Computed values

Au3In2 in P-3m1 was studied in r2SCAN meta-GGA, where its orbital-resolved DOS at E$_F$ for Au 5d (eV⁻¹ per Au atom) equals 0.069, its orbital-resolved DOS at E$_F$ for In 5s (eV⁻¹ per In atom) equals 0.10 and its orbital-resolved DOS at E$_F$ for In 5p (eV⁻¹ per In atom) equals 0.30.
TiV$_2$W$_2$ in P2$_1$/m was studied in r2SCAN meta-GGA, where its orbital-resolved DOS at E$_F$ for Ti 3d (eV⁻¹ per Ti atom) equals 1.07, its orbital-resolved DOS at E$_F$ for V 3d (eV⁻¹ per V atom) equals 1.13 and its orbital-resolved DOS at E$_F$ for W 5d (eV⁻¹ per W atom) equals 0.57.
Within r2SCAN meta-GGA, LaNi$_2$BiAs in P4/nmm is found to have an orbital-resolved DOS at E$_F$ for La 5d (eV⁻¹ per La atom) of 0.29, an orbital-resolved DOS at E$_F$ for La 4f (eV⁻¹ per La atom) of 0.084, an orbital-resolved DOS at E$_F$ for Ni 3d (eV⁻¹ per Ni atom) of 0.48, an orbital-resolved DOS at E$_F$ for Bi 6s (eV⁻¹ per Bi atom) of 0.020, an orbital-resolved DOS at E$_F$ for Bi 6p (eV⁻¹ per Bi atom) of 0.31 and an orbital-resolved DOS at E$_F$ for As 4s (eV⁻¹ per As atom) of 0.027.
Y$_2$MnCo$_2$ in Immm was studied in r2SCAN meta-GGA, where its orbital-resolved DOS at E$_F$ for Y 4d (eV⁻¹ per Y atom) equals 0.46, its orbital-resolved DOS at E$_F$ for Mn 3d (eV⁻¹ per Mn atom) equals 0.21 and its orbital-resolved DOS at E$_F$ for Co 3d (eV⁻¹ per Co atom) equals 0.41.